Calculated properties

Compound  Space group  Theory  Result
PtInGe  P4/nmm, no. 129  r2SCAN  plasma frequency 5.83 eV; rms Fermi velocity 8.81 ×10⁵ m/s; resistivity times mean free path 13.3 ×10⁻¹⁶ Ω m²; lowest plasma frequency 5.32 eV; highest plasma frequency 6.06 eV; resistivity times mean free path along best axis 12.4 ×10⁻¹⁶ Ω m²
AlCrO3  C2/c, no. 15  HSE06  largest atomic moment 2.45 μB; magnetisation 0.00 T; lead of parallel spins over the best other order -14 meV per magnetic atom